Rb₂Ti(PO₄)₂ [P3̄]
functional: DFT-r2SCAN
magnitude of CQ(Ti): 6.37 MHz
highest nuclear quadrupole resonance frequency of titanium: 1.37 MHz
Vzz(P): -2.57 ×10²¹ V/m²
EFG asymmetry parameter η at the P site: 0.00

wolframite-type InVO4 [P2/c], interstitial H
functional: r²SCAN with HSE06 band edges
zero-phonon transition energy for hole capture by the q = 0 defect: 2.39 eV
lattice reorganization energy λ (h⁺ capture, initial q = 0): 0.59 eV
mean phonon energy of the q → q + 1 hole-capture transition with q = 0: 76 meV
lower limit on the Huang–Rhys factor for hole capture by a center of charge 0: 7.8
classical NMP hole-capture barrier (initial charge state 0): 1.37 eV
peak emission energy Eem for hole capture at charge 0 (if radiative): 1.80 eV

BaMoF₆ [R3̄]
functional: LDA+SOC
total magnetic moment per atom: 0.25 μB per atom

TlAgTe₂ [I4̄m2]
functional: revPBE
calculated bandgap: 0.00 eV
lab value: TlAgTe2 (phase not stated): band gap = 0.6 eV

Sc₆P₂OS₃ [C2/m]
functional: DFT-r2SCAN
remark: metallic, and in good metals electrons carry most of the heat
bulk-to-shear modulus ratio: 1.44
longitudinal sound velocity: 7.45 km/s
shear wave velocity: 4.48 km/s
average acoustic velocity: 4.95 km/s
Debye temp.: 573 K
κL,min: 1.4 W m-1 K-1

SrSnV₂O₈ [C2/c], tin vacancy defect (Va_{Sn}), Δμ at the growth limit of lowest defect ΔHf
functional: r²SCAN with HSE06 band edges
remark: further charges may be stable
formation energy in the +3 charge state with the Fermi level at the valence band maximum: 4.02 eV
formation energy in the +2 charge state with the Fermi level at the valence band maximum: 4.34 eV
formation energy in the +1 charge state with the Fermi level at the valence band maximum: 5.07 eV
formation energy in the 0 charge state with the Fermi level at the valence band maximum: 6.48 eV
formation energy in the -1 charge state with the Fermi level at the valence band maximum: 8.39 eV
formation energy in the -2 charge state with the Fermi level at the valence band maximum: 11.27 eV

Cs₃RbAu₂P₂ [Pm]
functional: r²SCAN+rVV10
calculated bandgap: 0.87 eV

Ba₃Al₂N₄ [C2/c]
functional: DFT-r2SCAN
elastic modulus c46: 10.2 GPa

NaBa₂YTi₄O₁₂ [P2/c]
functional: DFT-HSE06
total magnetic moment per atom: 0.00 μB per atom

MgCo₂B₆ [Immm]
functional: DFT-r2SCAN
V/N: 8.3 A^3/atom

C₁₅H₁₀ClFO [P1̄]
functional: r²SCAN+rVV10
Vzz(O): -17.2 ×10²¹ V/m²
EFG asymmetry parameter η at the O site: 0.12
magnitude of CQ(O): 10.7 MHz
highest nuclear quadrupole resonance frequency of oxygen: 3.19 MHz
Vzz(Cl): 34.6 ×10²¹ V/m²
EFG asymmetry parameter η at the Cl site: 0.18

Li2SnCl6 [P-31m]
functional: DFT-r2SCAN
bandgap (r2SCAN, SOC not included): 3.48 eV

K₂SrNb₆Cl₁₈ [R3̄], (101̄1) slab, Cl termination above Sr, from the bulk band edges
functional: DFT-r2SCAN
surface ionization energy: 5.23 eV

Ag2MgSnSe4 [I-4]
functional: r²SCAN+rVV10 and r²SCAN
main Raman peak position: 193 cm⁻¹
percent of the area under the Raman spectrum due to the strongest band: 47
Raman efficiency (strongest line): 16000 ×10⁻⁹ per cm per sr
combined scattering efficiency of all Raman-active modes: 34000 ×10⁻⁹ per cm per sr
average electronic dielectric constant: 7.33

DGG [Ia3̄d]
functional: r²SCAN+D3
a-axis lattice constant: 12.233 angstrom
lab value: a = 12.307 Å (garnet, 298 K)

TiHf₂NbO₈ [Cmmm]
functional: PBEsol+DMFT
largest screened d-shell local moment in the paramagnetic phase: 0.947 μ_B
largest unscreened (instantaneous) d-shell local moment: 1.352 μ_B